Computed values

## tetragonal Tl$_2$AgCu$_2$F$_7$ (I4/mmm)
r²SCAN results
sizes of spin moments (with spin-orbit coupling, Cu): 0.75 μB

## GaAs/MgS$_{0.875}$Se$_{0.0625}$Te$_{0.0625}$ interface on a (110) Ge substrate
HSE06 + SOC results
remark: this method failed a lab check: barrier for electrons
electron barrier from the first layer into the second: 0.469 eV

## tetragonal FeNi$_6$Ge (P4/mmm), under uniaxial strain of +1.6% in the [001] direction
GGA-PBEsol results
lattice constant a: 3.494 Å
lattice constant c: 7.111 Å
density: 9.194 g/cm³
mean distance to the nearest neighbour: 2.470 Å
shortest distance from Ge to its first shell of neighbours: 2.471 Å
longest distance from Ge to its first shell of neighbours: 2.515 Å

## tetragonal La$_2$NiPt$_3$Zn$_4$ (P$\bar{4}$m2)
r²SCAN results
quadrupole coupling size (Ni): 3.81 MHz
highest NQR line (Ni): 1.90 MHz

## Fe5Rh6Zn (Immm)
r²SCAN results
mean Bader basin volume (Fe): 10.2 Å³
mean Bader basin volume (Rh): 16.5 Å³
mean Bader basin volume (Zn): 10.7 Å³

## monoclinic Ba$_2$AuGaN (P2$_1$/m)
r2SCAN+rVV10 results
formation energy: -0.69 eV per atom

## Fm-3m Co2FeSi(110) on F-43m GaP(110)
r2SCAN+rVV10 with HSE06 band edges results
remark: this method failed a lab check: a barrier's change between two metals on one substrate
electron barrier: 0.58 eV
hole barrier: 1.64 eV

## orthorhombic Gd$_2$B$_3$C$_2$ (Cmmm)
r²SCAN results
net magnetic moment: 0.00 μB per atom